Simulation summary

| Formula | Symmetry | Theory | Result |
|---|---|---|---|
| Ru2Pt | I4/mmm | r²SCAN | Ru quadrupolar asymmetry parameter ηQ 0.00 |
| cubic Bi3YBa4O12 | Im-3m | r²SCAN | Bi quadrupolar asymmetry parameter ηQ 0.00; magnitude of the Bi quadrupole coupling constant 229 MHz; Bi NQR frequency ν_NQR (highest line) 38.2 MHz |
| orthorhombic ordered Ba0.75Sr0.25 | Cmcm | r²SCAN | Sr quadrupolar asymmetry parameter ηQ 0.56 |
| cubic MnZrF6 | Fm-3m | r2SCAN+U | F quadrupolar asymmetry parameter ηQ 0.00 |
| rhombohedral Ir3Ni | R-3m | r²SCAN | Ni quadrupolar asymmetry parameter ηQ 0.00 |
| tetragonal AuScLa | P4/nmm | r²SCAN | La quadrupolar asymmetry parameter ηQ 0.00; EFG Vzz (Sc) 1.50 ×10²¹ V/m²; Sc quadrupolar asymmetry parameter ηQ 0.00 |
| cubic Ga2HgO4 | Fd-3m | r²SCAN | O quadrupolar asymmetry parameter ηQ 0.00; magnitude of the O quadrupole coupling constant 0.409 MHz; O NQR frequency ν_NQR (highest line) 0.123 MHz |
| orthorhombic Pt2RuSc3Ge3 | Amm2 | r²SCAN | Ru quadrupolar asymmetry parameter ηQ 0.76 |
| orthorhombic Au5Pd6Hf | Cmmm | r²SCAN | Hf quadrupolar asymmetry parameter ηQ 0.65; magnitude of the Hf quadrupole coupling constant 152 MHz; Hf NQR frequency ν_NQR (highest line) 31.2 MHz |
| Ta2IrGa3 | P63/mmc | r²SCAN | Ta quadrupolar asymmetry parameter ηQ 0.00; EFG Vzz (Ga) -5.01 ×10²¹ V/m²; Ga quadrupolar asymmetry parameter ηQ 0.57 |
| rhombohedral AuAgBa6 | R-3 | r²SCAN | Ba quadrupolar asymmetry parameter ηQ 0.17; Ag quadrupolar asymmetry parameter ηQ 0.00 |
| monoclinic AuPt3B | C2/m | r²SCAN | B quadrupolar asymmetry parameter ηQ 0.37 |
| tetragonal AuTi2HfN | P4/mmm | r²SCAN | Hf quadrupolar asymmetry parameter ηQ 0.00; EFG Vzz (Ti) -7.67 ×10²¹ V/m²; Ti quadrupolar asymmetry parameter ηQ 0.08 |
| MgSc2Te4 | Fd-3m | r2SCAN+rVV10 | Te quadrupolar asymmetry parameter ηQ 0.00 |
| Ba2Pd2Al | R-3m | r2SCAN+rVV10 | Al quadrupolar asymmetry parameter ηQ 0.00; magnitude of the Al quadrupole coupling constant 9.44 MHz; Al NQR frequency ν_NQR (highest line) 2.83 MHz |
| tetragonal Zn2MnBa2As2O2 | I4/mmm | r²SCAN | Zn quadrupolar asymmetry parameter ηQ 0.00; magnitude of the Zn quadrupole coupling constant 2.06 MHz; Zn NQR frequency ν_NQR (highest line) 0.619 MHz; EFG Vzz (As) 1.01 ×10²¹ V/m²; As quadrupolar asymmetry parameter ηQ 0.00; magnitude of the As quadrupole coupling constant 7.63 MHz |
| LiSr4Mo3O12 | Im-3m | r2SCAN+U | Mo quadrupolar asymmetry parameter ηQ 0.00; magnitude of the Mo quadrupole coupling constant 4.87 MHz; Mo NQR frequency ν_NQR (highest line) 1.46 MHz |
| Ba2NiWO6 | Fm-3m | r2SCAN+U | W quadrupolar asymmetry parameter ηQ 0.00; EFG Vzz (O) 3.79 ×10²¹ V/m²; O quadrupolar asymmetry parameter ηQ 0.00; magnitude of the O quadrupole coupling constant 2.35 MHz; O NQR frequency ν_NQR (highest line) 0.704 MHz |
| TaCrIr2 | P4/mmm | r²SCAN | Ta quadrupolar asymmetry parameter ηQ 0.08; EFG Vzz (Cr) -1.06 ×10²¹ V/m² |
| tetragonal Pt9Co2Cr | P4/mmm | r²SCAN | Co quadrupolar asymmetry parameter ηQ 0.00 |
| Ba8Au3Zn | R-3m | r2SCAN+rVV10 | Zn quadrupolar asymmetry parameter ηQ 0.00 |
| TlAuS2 | P4/mbm | r2SCAN+rVV10 | Tl quadrupolar asymmetry parameter ηQ 0.00; EFG Vzz (S) -14.5 ×10²¹ V/m²; S quadrupolar asymmetry parameter ηQ 0.24; magnitude of the S quadrupole coupling constant 24.4 MHz; S NQR frequency ν_NQR (highest line) 12.3 MHz |
| rhombohedral AuPt2Rh | R-3m | r²SCAN | Rh quadrupolar asymmetry parameter ηQ 0.00 |